| crystal | symmetry | functional | result |
|---|---|---|---|
| RhZn2 | P4/mmm | DFT-r2SCAN | conventional cell volume 49.20 Å³; number of atoms in the cell 3 |
| NaCNS | Pnma | DFT-r2SCAN | conventional cell volume (Z = 4) 300.8 Å³ |
| Lu2Zn2O5 | P42/m | DFT-r2SCAN | unit-cell volume (Z = 2) 234.7 Å³; volume per atom 13.04 Å³ |
| CsInI2 | R-3m | r2SCAN+rVV10 | conventional cell volume (hexagonal axes, 12 atoms) 581.0 Å³ |
| C16H24Mn2N2O10 | P-1 | r2SCAN+rVV10 | unit-cell volume 473.6 Å³; number of atoms in the cell 54 |
| PbCdSn2TeSe3 | Fmmm | DFT-r2SCAN | unit cell volume (Z = 8) 1795 Å³ |
| KSnP | P63mc | DFT-PBE | cell volume (Z = 2) 181.9 Å³ |
| K2Li2OI2 | I4/mmm | SevenNet-0 (machine-learned potential) | conventional cell volume (14 atoms) 430.1 Å³; volume per atom 30.72 Å³ |
| TiMo3 | R-3m | SevenNet-0 (machine-learned potential) | volume of the unit cell (hexagonal axes) 191.7 Å³; number of atoms in the cell 12; volume per atom 15.98 Å³ |
| MgInAlO4 | R3m | SevenNet-0 (machine-learned potential) | unit cell volume (hexagonal axes, 21 atoms) 242.5 Å³; volume per atom 11.55 Å³ |
| PrPt2 | Fd-3m | rev-vdW-DF2 | unit-cell volume 471.8 Å³; number of formula units Z 8 |
| BaCuTeF | P4/nmm | revPBE | unit-cell volume (8 atoms) 194.4 Å³; volume per atom 24.30 Å³ |
| BaAgSF | P4/nmm | r2SCAN+rVV10 | unit cell volume 165.4 Å³; number of atoms in the cell 8 |
| KCl2 | I4/mmm | r2SCAN+D3(BJ)-ATM | cell volume 373.7 Å³; number of formula units Z 4 |
| CsPbBr2Cl | P4/mmm | MACE-MPA-0 (machine-learned potential) | volume of the conventional unit cell 208.2 Å³; number of atoms in the cell 5 |
| PtPdHg2 | C2/m | PET-OMAD-S (machine-learned potential) | cell volume 139.1 Å³; number of atoms in the cell 8 |
| NaMnAsPO7 | P1 | r2SCAN+U | cell volume 127.4 Å³; number of formula units Z 1 |
| CdIn2 | Fm-3m | DFT-r2SCAN | cell volume V 324.5 Å³; number of atoms in the cell 12 |
| Pt2SiGe | Pmc21 | DFT-PBE | cell volume V 129.3 Å³; number of formula units Z 2 |
| ZrGeSi2O8 | Imm2 | rigid-ion Morse (force field) | unit cell volume 235.5 Å³; number of formula units Z 2 |
| Ta2Co7 | C2/m | MACE-MPA-0 (machine-learned potential) | unit cell volume 219.5 Å³; number of formula units Z 2; volume per atom 12.19 Å³ |
| ordered PbGe0.5Si0.5O4 | Pmmm | DFT-PBEsol | unit-cell volume (12 atoms) 138.6 Å³ |
| BaAgBi | P6_3/mmc | DFT-PBEsol | unit cell volume (Z = 2) 191.5 Å³ |
| Mg5PdIn | P4/mmm | SG4 | unit cell volume (7 atoms) 146.7 Å³ |
| tetradymite-type Sb2SeTe2 | R-3m | rev-vdW-DF2 | volume of the conventional unit cell (hexagonal axes) 462.3 Å³; number of formula units Z 3 |
| Tl3SeO4F | I4/mcm | DFT-PBEsol | volume of the unit cell (Z = 4) 659.1 Å³ |
| Ni5Si | Cmmm | DFT-PBEsol | unit cell volume (12 atoms) 124.3 Å³ |
| KBa2BiO | P4/mmm | DFT-PBEsol | volume of the unit cell 151.8 Å³; number of formula units Z 1 |
| Cs4Br2IClF4 | Amm2 | DFT-r2SCAN | volume of the unit cell (24 atoms) 755.5 Å³ |
| LiZnTiWO6 | P-1 | r2SCAN+rVV10 | conventional cell volume (Z = 2) 205.2 Å³ |
| 1T-silicon ditelluride | - | optB86b-vdW | unit cell volume 82.86 Å³; number of atoms in the cell 3 |
| Al3CO2 | P3 | r2SCAN+rVV10 | unit cell volume 751.0 Å³; number of formula units Z 12 |